According to MACE-MPA-0+D3(BJ) (machine-learned potential), ordered K1.5Na0.5Te2O5 (Pm) has a volume of 20.6 Å³ per atom.
According to r²SCAN+U, BaPbCr2O5 (P2_1) has a density of 6.38 g/cm³ and an energy above competing phases of 95 meV/atom.
According to r²SCAN+rVV10 with HSE06 band edges, the Ni_Ge defect in Ag2HgGeTe2S2 (C2) (remark: further charges may be stable) has a unpaired electrons (charge 0) of 2 and a unpaired electrons (charge -2) of 2.
According to HSE06, TlSiSe3 (R-3) has a calculated least direct gap of 1.02 eV.
At the r²SCAN+U level, K2CuCl2F2 (Cmce) shows a mean spins with what they induce (Cu) of 1 μB.
According to r²SCAN with HSE06 band edges, the Ru_i defect in ferroelectric orthorhombic HfO2 (remark: further charges may be stable) has a transition level above valence band (+4/+3) of 0.96 eV, a transition level below conduction band (+4/+3) of 5.13 eV, a transition level above valence band (0/-2) of 4.68 eV and a transition level below conduction band (0/-2) of 1.40 eV.
At the r2SCAN level, TiWMoMn (F-43m) shows a magnetisation of 0.14 T and a spin polarisation at Fermi level of -61 %.
At the PBEsol+DMFT level, Ir2CoPdSi2 (P3m1) shows a largest lasting moment of a d shell in the paramagnet of 1.082 μB, a largest instantaneous moment of a d shell of 1.633 μB and a mass enhancement of the quasiparticles of 1.910.
At the rev-vdW-DF2 level, a nanosheet of SnPS3 (R-3) (1-layer slab) shows a surface ionization energy of 5.97 eV.
At the r2SCAN level, SbP2O6 (Cmcm) shows a mean Bader basin volume (Sb) of 20.0 Å³, a mean Bader basin volume (P) of 2.9 Å³ and a mean Bader basin volume (O) of 15.9 Å³.
According to r²SCAN+rVV10, PdAu2Bi4 (C2/m) has a plasma frequency of 6.20 eV, a rms Fermi velocity of 8.82 ×10⁵ m/s, a resistivity times mean free path of 12.2 ×10⁻¹⁶ Ω m², a lowest plasma frequency of 4.86 eV, a highest plasma frequency of 7.03 eV and a resistivity times mean free path along best axis of 9.82 ×10⁻¹⁶ Ω m².
At the r²SCAN + SOC level, AgV(SO4)2 (R-3) shows an orbital moments (spins along c, V) of -0.028 μB and an orbital moments (spins along a, V) of -0.034 μB.
According to HSE06 + SOC, electrons as charge carriers in InF (P4/nmm) has a Seebeck coefficient at 600 K (doping 1e+18 per cm³) of -16 μV/K, a Seebeck coefficient at 600 K (doping 1e+19 per cm³) of -16 μV/K, a Seebeck coefficient at 600 K (doping 1e+20 per cm³) of -16 μV/K and a Seebeck coefficient at 600 K (doping 1e+21 per cm³) of -18 μV/K.
According to r2SCAN, Sr5Nb5O17 (Pnnm) has a width of hyperbolic range of 0.18 eV and a mean interband ε2 from 800 to 2500 nm of 4.3.
According to r2SCAN, Zr3Au2Ga4 (C2/m) has a mean interband ε2 from 800 to 2500 nm of 29.
At the SevenNet-l3i5 (machine-learned potential) level, ordered HgS0.2Se0.2Te0.6 (R3m) shows a shear modulus (Hill average) of 11.56 GPa, a Young's modulus (Hill average) of 31.35 GPa, an elastic constant C11 of 56.95 GPa, an elastic constant C12 of 28.54 GPa, an elastic constant C13 of 23.61 GPa and an elastic constant C33 of 61.20 GPa.